Calculated properties

Compound & Space group & Method & Result \\
\hline
silver bismuth sulfide (AgBiS$_{2}$) & P4mm & HSEsol & unit cell volume 89.52 Å³; number of atoms in the cell 4 \\
Hg1 O6 Se2 Sr1 & R$\bar{3}$ & DFT-r2SCAN & unit cell volume (hexagonal axes, Z = 3) 475.2 Å³ \\
Ni-Mn-In compound Ni$_{2}$MnIn & Fm$\bar{3}$m & r²SCAN+D3 & unit cell volume (16 atoms) 215.7 Å³; volume per atom 13.48 Å³ \\
As1 Pt6 Si2 & I4/mmm & DFT-r2SCAN & unit cell volume 289.1 Å³; number of atoms in the cell 18 \\
Ta-Nb-Co compound TaNbCo$_{6}$ & P$\bar{6}$m2 & PET-OMat-S (machine-learned potential) & unit cell volume 96.30 Å³; number of formula units Z 1; volume per atom 12.04 Å³ \\
cotunnite-type CaH$_{2}$ & - & r²SCAN+rVV10 & unit cell volume 140.0 Å³; number of formula units Z 4 \\
Ge1 Lu3 Si4 & Imma & DFT-r2SCAN & unit cell volume 599.0 Å³; number of formula units Z 4 \\
Cu1 Se1 Te1 Ti6 & P$\bar{6}$ & DFT-PBEsol & unit cell volume 145.8 Å³; number of formula units Z 1 \\
Ag1 Eu1 F1 Te1 & P4/nmm & DFT-r2SCAN & unit cell volume (8 atoms) 178.1 Å³ \\
NaFe4S4 & P1 & r²SCAN+rVV10 & unit cell volume (Z = 1) 176.0 Å³ \\
rubidium sodium titanium selenide (Rb$_{2}$Na$_{2}$TiSe$_{4}$) & C222 & r²SCAN+D3(BJ)-ATM & unit cell volume (Z = 2) 598.0 Å³ \\
lithium titanium nitride (LiTi$_{3}$N$_{4}$) & R$\bar{3}$m & DFT-r2SCAN & unit cell volume (hexagonal axes) 229.9 Å³; number of formula units Z 3 \\
lanthanum yttrium scandium oxide (La$_{2}$YSc$_{3}$O$_{9}$) & P4/mmm & DFT-PBE & unit cell volume (15 atoms) 199.4 Å³; volume per atom 13.29 Å³ \\
lanthanum tantalum oxide (LaTaO$_{4}$) & P$\bar{4}$m2 & DFT-PBE & unit cell volume 76.86 Å³; number of formula units Z 1 \\
magnesium zinc telluride (MgZn$_{2}$Te$_{3}$) & Pmm2 & SevenNet-0 (machine-learned potential) & unit cell volume 373.5 Å³; number of formula units Z 2 \\
Pu-Tl compound PuTl$_{3}$ & Pm$\bar{3}$m & DFT-PBEsol & unit cell volume 102.8 Å³; number of atoms in the cell 4 \\
Ta-Pd compound TaPd & P4/nmm & DFT-PBEsol & unit cell volume (4 atoms) 64.44 Å³; volume per atom 16.11 Å³ \\
lanthanum aluminum carbide (LaAl$_{3}$C$_{3}$) & P6$_{3}$/mmc & r²SCAN+rVV10 & unit cell volume 187.7 Å³; number of atoms in the cell 14 \\
F4 H1 Tl5 & C2/m & PET-MAD-S 1.6 (machine-learned potential) & unit cell volume 421.4 Å³; number of formula units Z 2 \\
Hf-Sc-Ir compound HfScIr$_{2}$ & P4$_{2}$/mmc & DFT-PBEsol & unit cell volume 268.1 Å³; number of formula units Z 4 \\
B1 Se1 & R$\bar{3}$m & optPBE-vdW & unit cell volume (hexagonal axes) 203.9 Å³; number of formula units Z 6; volume per atom 16.99 Å³ \\
Ho2 O9 Se3 & P6$_{3}$/m & r²SCAN+rVV10 & unit cell volume (28 atoms) 476.3 Å³ \\
Cs4GeS4 & P42/nmc & DFT-PBE & unit cell volume (Z = 2) 686.9 Å³ \\
YScV2O8 & I-4m2 & DFT-PBEsol & unit cell volume 297.8 Å³; number of formula units Z 2 \\
Ba2 Be1 O7 Si2 & P$\bar{4}$2$_{1}$m & DFT-r2SCAN & unit cell volume (Z = 2) 333.1 Å³; volume per atom 13.88 Å³ \\
MnPd6Zn5 & Cmmm & DFT-r2SCAN & unit cell volume (Z = 2) 338.2 Å³ \\
TiMoN & I41md & DFT-PBEsol & unit cell volume 141.8 Å³; number of atoms in the cell 12; volume per atom 11.82 Å³ \\
Cu3 Pd1 Sb1 Se5 & P3m1 & r²SCAN+rVV10 & unit cell volume (10 atoms) 208.6 Å³; volume per atom 20.86 Å³ \\
Cd-Ti-Rh compound Cd$_{3}$TiRh$_{4}$ & P4/mmm & DFT-HSE06 & unit cell volume (8 atoms) 125.8 Å³; volume per atom 15.72 Å³ \\
BaTa2O6 & P-31m & BLYP & unit cell volume (9 atoms) 149.6 Å³ \\
calcium zirconium iridium silicide (CaZrIr$_{6}$Si$_{4}$) & P6/mmm & DFT-PBE & unit cell volume (12 atoms) 194.3 Å³ \\
As7 Cd1 Na1 O18 & R3m & r²SCAN+rVV10 & unit cell volume (hexagonal axes, 81 atoms) 890.2 Å³ \\